Simulation summary

compound & symmetry & system & functional & remark & result \\
\hline
cobalt(IV) oxide (CoO2) & C2/m, monoclinic & - & r²SCAN+U+rVV10 & - & compression modulus 124 GPa \\
AlSe & R-3m & - & rev-vdW-DF2 & - & heat of formation -0.73 eV atom⁻¹ \\
cubic perovskite AgMgF3 & - & - & r2SCAN & - & volumetric mass density 5.25 g/cm^3; formation energy with respect to competing phases 15 meV per atom; E_coh 4.20 eV atom⁻¹ \\
ZnBeS2 & Cm, monoclinic & - & r2SCAN & - & Zn rms displacement from equilibrium along a, ⟨u_a²⟩^(1/2), at 298 K 0.095 Å; √⟨u_b²⟩ of Zn at 298 K 0.094 Å; rms vibrational amplitude of zinc in the c direction at 298 K 0.091 Å; Be rms displacement from equilibrium along a, ⟨u_a²⟩^(1/2), at 298 K 0.090 Å; √⟨u_b²⟩ of Be at 298 K 0.093 Å; rms vibrational amplitude of beryllium in the c direction at 298 K 0.091 Å \\
CaLa2Fe3O9 & Pnma & - & r2SCAN & - & paramagnetic Curie–Weiss temperature -477 K \\
LiMn4N4 & I4/m, tetragonal & - & PBEsol+DMFT at 600 K & - & magnetic-ion character at the poorer band edge in DMFT, set to 0 if gapless or if a wide band determines the gap 0.00 %; average long-lived magnetic moment of the Mn atoms from DMFT 2.80 μB \\
vertical HfSe2/MoTeS heterostructure of monolayers & - & - & r²SCAN+rVV10 & - & interfacial binding energy (E_b) 15.6 meV Å⁻²; interlayer distance 3.38 Å; interface dipole energy -0.0353 eV \\
CdPbF6 & R-3 & +1.5% biaxial strain in the (0001) plane & PET-MAD-S 1.6 (machine-learned potential) & - & lowest Γ-point phonon frequency excluding acoustic modes (imaginary reported as negative) 97.22 cm-1 \\
wadeite (K2ZrSi3O9) & - & p-type transport & HSE06 + spin-orbit coupling & The holes are so heavy that they may hop rather than move in bands, which the calculation assumes & thermopower S with 1e+18 carriers/cm³ at 900 K 863 uV/K; thermopower S with 1e+19 carriers/cm³ at 900 K 665 uV/K; thermopower S with 1e+20 carriers/cm³ at 900 K 467 uV/K; thermopower S with 1e+21 carriers/cm³ at 900 K 269 uV/K \\
ferroselite (iron diselenide) & - & - & r²SCAN + spin-orbit coupling & The undoped crystal's own electrons and holes change the coefficient by 10 μV/K or more up to 10¹⁸ per cm³ at 600 K and up to 10¹⁹ at 900 K, and the second set's often at heavier doping and lower temperature too. Those values hang on the gap, and on giving electrons and holes the same relaxation time. r2SCAN usually makes a gap too narrow & intrinsic electron or hole concentration at 600 K 1.4e+17 cm⁻³; intrinsic electron or hole concentration at 900 K 4.4e+18 cm⁻³ \\
Mg2In8Sn & C2/m, monoclinic & - & r2SCAN & - & electric field gradient (EFG) V_zz at magnesium nuclei 0.24 ×10²¹ V/m²; Mg-site field-gradient asymmetry parameter 0.73; Mg quadrupolar coupling constant C_Q (absolute value) 1.14 MHz; highest Mg NQR frequency 0.315 MHz; electric field gradient (EFG) V_zz at tin nuclei 4.68 ×10²¹ V/m²; Sn-site field-gradient asymmetry parameter 0.34 \\
AgVOF4 & P2_1/c, monoclinic & - & HSE06 & - & calculated energy band gap 3.29 eV \\